## Si0.55Y0.31Al0.14O1.06N0.48 glass
r2SCAN results
remark: a learned potential made the glass
ΔE_form: -2.601 eV/atom

## Al0.5Si0.5O1.27N0.32 glass
r2SCAN results
remark: a learned potential made the glass
ΔE_form: -2.580 eV/atom

## amorphous Si59Sc24Al17 oxide
r2SCAN results
remark: a learned potential made the glass
ΔE_form: -3.107 eV/atom

## amorphous Si94Ti6 oxynitride with 12% N
r2SCAN results
remark: a learned potential made the glass
ΔE_form: -2.648 eV/atom